Simulation summary

Formula	Space group	Functional	Result
C9H16N2O7S	P21	r²SCAN+rVV10	carbon 2p occupation number per atom 2.6; occupied C 2p band center relative to the valence band maximum -4.87 eV; hydrogen 1s occupation number per atom 0.6; occupied H 1s band center relative to the valence band maximum -5.39 eV; oxygen 2p occupation number per atom 4.7; occupied O 2p band center relative to the valence band maximum -3.36 eV
Y2Fe2Ga2C	C2/m	DFT-r2SCAN	Ga NQCC (absolute value) 15.5 MHz; position of the highest-frequency peak in the gallium NQR spectrum 7.76 MHz; principal component of the electric field gradient at the carbon site -1.81 ×10²¹ V/m²; C-site field-gradient asymmetry parameter 0.42
1T-SnSe2	P-3m1	r²SCAN+rVV10	magnetic moment per atom 0.00 μB/atom
Bi12SiO20	I23	DFT-r2SCAN	Fröhlich α (electrons) 2.95; polaron binding energy E_pol (electron) 115 meV; polaron mass for electrons 1.2 mₑ; Fröhlich coupling constant α for holes 6.57; effective longitudinal optical phonon frequency 37 meV